First-principles data

Formula	Space group	Functional	Remark	Result
barium titanium manganese oxide Ba3Ti2MnO9	P-3m1, No. 164	DFT (PBEsol)	-	unit cell volume 182.8 Å³; number of atoms in the cell 15; volume per atom 12.19 Å³
praseodymium sesquioxide (Pr2O3)	C2/c, No. 15	r2SCAN meta-GGA	-	unit cell volume (Z = 4) 333.0 Å³; volume per atom 16.65 Å³
Zr2Al	Cmmm	r2SCAN meta-GGA	-	unit cell volume (Z = 4) 245.3 Å³; volume per atom 20.44 Å³
Ta2Nb7	C2/m	r2SCAN+rVV10	-	unit cell volume 321.8 Å³; number of atoms in the cell 18; volume per atom 17.88 Å³
MgVSiO5	P1	r2SCAN+U	-	unit cell volume (Z = 2) 164.8 Å³
CoNi2Pd2 intermetallic	I4/mmm, No. 139	r2SCAN meta-GGA	-	unit cell volume 124.5 Å³; number of atoms in the cell 10
CoRuAgCu	Pmm2	DFT-LDA	-	unit cell volume (4 atoms) 50.89 Å³
In3Ga3Sb2P4	Cm, No. 8	CHGNet 0.3.0+D3(BJ) (machine-learned potential)	-	unit cell volume (24 atoms) 591.3 Å³
ordered Hf0.5Zr0.5S2	C2/m, No. 12	PET-OMat-S+D3(BJ) (machine-learned potential)	-	unit cell volume (12 atoms) 259.9 Å³; volume per atom 21.66 Å³
potassium scandium sulfide KScS2	R-3m, No. 166	HSE06 hybrid DFT	-	unit cell volume (hexagonal axes) 276.0 Å³; number of formula units Z 3
titanium palladium silicide TiPd3Si3	C2/c, No. 15	r2SCAN meta-GGA	-	unit cell volume (Z = 16) 1635 Å³
magnesium cadmium selenide MgCdSe2	Amm2, No. 38	PET-MAD-S 1.6 (machine-learned potential)	-	unit cell volume 458.2 Å³; number of formula units Z 4
AGS (AgGaS2)	P-4m2, No. 115	r2SCAN0	-	unit cell volume 85.21 Å³; number of atoms in the cell 4; volume per atom 21.30 Å³
thallium tin triiodide (TlSnI3)	R-3, No. 148	DFT (PBEsol)	-	unit cell volume (hexagonal axes) 1307 Å³; number of atoms in the cell 30
NaSrTiBiO6	F-43m, No. 216	r2SCAN meta-GGA	-	unit cell volume (Z = 4) 516.6 Å³; volume per atom 12.91 Å³
sodium vanadium nitride NaVN2	Pna21, No. 33	r2SCAN meta-GGA	-	unit cell volume (Z = 4) 215.5 Å³
ordered Hf0.5Zr0.5O2	Pc, No. 7	SevenNet-0 (machine-learned potential)	-	unit cell volume 143.0 Å³; number of atoms in the cell 12; volume per atom 11.92 Å³
Ba4Cd2Sb3P	Cm	AM05	-	unit cell volume (20 atoms) 706.7 Å³
sodium lithium zinc sulfide NaLiZnS2	I-4m2, No. 119	SCAN+rVV10	-	unit cell volume 182.4 Å³; number of atoms in the cell 10
hafnium chromium carbide HfCrC2	P4/mmm, No. 123	DFT (PBEsol)	not the ground state	unit cell volume 42.15 Å³; number of atoms in the cell 4
SnSi3	C2/m	HSE06 hybrid DFT	-	unit cell volume 373.2 Å³; number of formula units Z 4
In6PSb4As	C2	PET-MAD-S 1.6 (machine-learned potential)	-	unit cell volume 769.5 Å³; number of atoms in the cell 24
manganese sulphate (MnSO4)	Cmcm, No. 63	MACE-MPA-0 (machine-learned potential)	-	unit cell volume 310.1 Å³; number of formula units Z 4
AuTaF6	P42/mcm	r2SCAN meta-GGA	-	unit cell volume (Z = 2) 241.5 Å³
C20H10Cl6O2	P-1, No. 2	r2SCAN+rVV10	-	unit cell volume (76 atoms) 936.3 Å³
In5As4Sb	R3m, No. 160	GFN1-xTB (tight binding)	-	unit cell volume (hexagonal axes) 881.9 Å³; number of formula units Z 3; volume per atom 29.40 Å³
cubic indium(III) nitride	-	SCAN	-	unit cell volume (Z = 4) 124.4 Å³; volume per atom 15.55 Å³
C8H4N2	P21/c, No. 14	HSE06+D3	-	unit cell volume (28 atoms) 319.5 Å³
KNpO2(NO3)3	C2/c, No. 15	r2SCAN meta-GGA	-	unit cell volume (64 atoms) 914.6 Å³
magnesium telluride (MgTe)	P42/mnm, No. 136	r2SCAN meta-GGA	-	unit cell volume (Z = 4) 281.9 Å³
α-bismuth trioxide	P21/c, No. 14	DFT (PBEsol)	-	unit cell volume 324.4 Å³; number of atoms in the cell 20
barium indium arsenide Ba2In5As5	Pnma, No. 62	r2SCAN+rVV10	-	unit cell volume (48 atoms) 1360 Å³